Simulation summary

Within r2SCAN+U, triclinic MgCr3Am4O12 (space group P-1) is found to have a bandgap calculated with spin–orbit coupling (SOC) of 0.00 eV.

monoclinic PuVBr6 (space group C2/m) was studied in r2SCAN+U+rVV10, where its bandgap calculated with spin–orbit coupling (SOC) equals 0.12 eV.

Rb3PbPu3S8 (space group R-3m) was studied in r2SCAN+rVV10, where its bandgap calculated with spin–orbit coupling (SOC) equals 0.00 eV.

Within r²SCAN, tetragonal Pd7GaP2Te2 (space group I4/mmm) is found to have a bandgap calculated with spin–orbit coupling (SOC) of 0.00 eV.

tetragonal TiTaZn2 (space group P4/mmm) was studied in r²SCAN, where its bandgap calculated with spin–orbit coupling (SOC) equals 0.00 eV.

tetragonal MnPt9In2 (space group P4/mmm) was studied in r²SCAN, where its bandgap calculated with spin–orbit coupling (SOC) equals 0.00 eV.

Within r²SCAN, monoclinic Ba7Au4P (space group Cm) is found to have a bandgap calculated with spin–orbit coupling (SOC) of 0.00 eV.

cubic Pd3BBi (space group Pm-3m) was studied in HSE06, where its bandgap calculated with spin–orbit coupling (SOC) equals 0.00 eV.

Within r2SCAN+rVV10, tetragonal HfTiBi4 (space group I422) is found to have a bandgap calculated with spin–orbit coupling (SOC) of 0.00 eV.